Computed values

At the r²SCAN+rVV10 with the gap of HSE06, with independent particles level, Ga3W2Mo2Se11 (C2) (gap: HSE06, wavelength: 1550, height: 310) shows a maximum principal index of refraction at λ = 1550 nm of 3.39.